Task: estimate the r2SCAN+rVV10 result for C6H12N6O8Pt [P21/c].
Answer: energy above hull 94 meV/atom, cohesive energy 4.67 eV/atom, density 2.75 g/cm³ and formation energy with spin-orbit coupling -0.665 eV/atom

Task: estimate the r²SCAN result for MgTiPd2Sb2 [I-42d].
Answer: energy above hull 0.0 meV/atom, cohesive energy 4.00 eV/atom, density 7.25 g/cm³ and formation energy with spin-orbit coupling -0.718 eV/atom

Q: What does r2SCAN+rVV10 give for C5H5N5O5 [C2/c]?
A: The energy above hull is 517 meV/atom, the cohesive energy is 4.62 eV/atom and the density is 2.01 g/cm³.

Task: estimate the r²SCAN result for Cs2Sr2IrO6 [C2/m].
Answer: energy above hull 64 meV/atom, cohesive energy 4.51 eV/atom, density 5.54 g/cm³ and formation energy with spin-orbit coupling -1.875 eV/atom

As measured, RuAsP (loellingite, Pnnm) has a density of 7.41 g/cm³ (298 K).
Task: estimate the r²SCAN result for RuAsP [Pmn21].
Answer: energy above hull 6 meV/atom, cohesive energy 4.75 eV/atom and density 7.30 g/cm³

Q: What does r²SCAN give for MgNbVO6 [P42nm]?
A: The energy above hull is 101 meV/atom, the cohesive energy is 6.05 eV/atom and the density is 4.58 g/cm³.

Q: What does r2SCAN+rVV10 give for C10H10ClNO3 [P-1]?
A: The energy above hull is 187 meV/atom, the cohesive energy is 4.97 eV/atom and the density is 1.58 g/cm³.

Q: What does r2SCAN+rVV10 give for Cs3K2AuAs2 [R-3m]?
A: The energy above hull is 0.0 meV/atom, the cohesive energy is 2.34 eV/atom, the density is 4.84 g/cm³ and the formation energy with spin-orbit coupling is -0.572 eV/atom.

Q: What does r²SCAN give for YAg5Cl8 [I-4]?
A: The energy above hull is 31 meV/atom, the cohesive energy is 3.24 eV/atom and the density is 4.90 g/cm³.

Q: What does r²SCAN give for Ca3Ce2ZrP6 [C2/m]?
A: The energy above hull is 9 meV/atom, the cohesive energy is 4.85 eV/atom and the density is 3.98 g/cm³.

Q: What does r²SCAN give for Rb2RhO4 [C2/m]?
A: The energy above hull is 94 meV/atom, the cohesive energy is 3.69 eV/atom and the density is 4.01 g/cm³.

Task: estimate the r²SCAN result for Nb2FeNiSn2 [I-42d].
Answer: energy above hull 0.0 meV/atom, cohesive energy 5.01 eV/atom, density 8.47 g/cm³ and formation energy with spin-orbit coupling -0.228 eV/atom

Q: What does r2SCAN+rVV10 give for TlSrPS4 [Pnma]?
A: The energy above hull is 0.0 meV/atom, the cohesive energy is 3.98 eV/atom, the density is 4.23 g/cm³ and the formation energy with spin-orbit coupling is -1.078 eV/atom.

Task: estimate the r2SCAN+rVV10 result for CsLaTe2 [P63/mmc].
Answer: energy above hull 0.0 meV/atom, cohesive energy 4.26 eV/atom, density 5.12 g/cm³ and formation energy with spin-orbit coupling -1.755 eV/atom

As measured, NaBe4SbO7 (P63mc) has a density of 4.28 g/cm³ (swedenborgite, calculated from X-ray cell).
Task: estimate the r²SCAN result for swedenborgite (NaBe4SbO7).
Answer: energy above hull 0.0 meV/atom, cohesive energy 5.52 eV/atom, density 4.29 g/cm³ and formation energy with spin-orbit coupling -2.543 eV/atom

Q: What does r2SCAN+rVV10 give for SrSn2Se3 [Immm]?
A: The energy above hull is 56 meV/atom, the cohesive energy is 3.89 eV/atom, the density is 5.50 g/cm³ and the formation energy with spin-orbit coupling is -1.050 eV/atom.

Task: estimate the r²SCAN result for Na2UTiO6 [R3].
Answer: energy above hull 27 meV/atom, cohesive energy 5.89 eV/atom, density 5.31 g/cm³ and formation energy with spin-orbit coupling -2.978 eV/atom

Q: What does r2SCAN+rVV10 give for C16H8Cl2N6NiO4 [P-1]?
A: The energy above hull is 230 meV/atom, the cohesive energy is 5.39 eV/atom and the density is 2.13 g/cm³.

Q: What does r2SCAN+rVV10 give for Rb2KTlCl4 [P2/m]?
A: The energy above hull is 14 meV/atom, the cohesive energy is 3.28 eV/atom, the density is 3.48 g/cm³ and the formation energy with spin-orbit coupling is -1.980 eV/atom.

Q: What does r2SCAN+rVV10 give for W3Se2S4 [P3m1]?
A: The energy above hull is 20 meV/atom, the cohesive energy is 5.56 eV/atom, the density is 7.93 g/cm³ and the formation energy with spin-orbit coupling is -0.771 eV/atom.

Q: What does r2SCAN+U give for MgCrF5 [P21/c]?
A: The energy above hull is 55 meV/atom and the density is 3.44 g/cm³.

Task: estimate the r²SCAN result for CuZrTiO5 [P212121].
Answer: energy above hull 28 meV/atom, cohesive energy 6.37 eV/atom and density 5.30 g/cm³

Task: estimate the r2SCAN+U result for BaFe2(SeO3)4 [P2/c].
Answer: energy above hull 0.0 meV/atom and density 4.45 g/cm³

Task: estimate the r2SCAN+rVV10 result for Na3Sm2SbTe6 [C2/m] (remark: 4f levels left out).
Answer: energy above hull 6 meV/atom, density 5.47 g/cm³ and formation energy with spin-orbit coupling -1.211 eV/atom